We ran GGA-PBEsol on Ba3HfSn2O9 (barium hafnium tin oxide) (Cmmm) and found that its unit cell volume (30 atoms) is 423.0 Å³ and its volume per atom is 14.10 Å³.

When Pt8Ga (I4/mmm) is calculated with r²SCAN, the unit cell volume (18 atoms) is 272.2 Å³ and the volume per atom is 15.12 Å³.

We ran HSE on CaMo2O4 (calcium molybdenum oxide) (Cmcm) and found that its cell volume (28 atoms) is 312.1 Å³.

We ran BLYP on Co3NiGe4 (cobalt nickel germanide) (R3) and found that its unit cell volume (hexagonal axes) is 336.7 Å³, its number of formula units Z is 3 and its volume per atom is 14.03 Å³.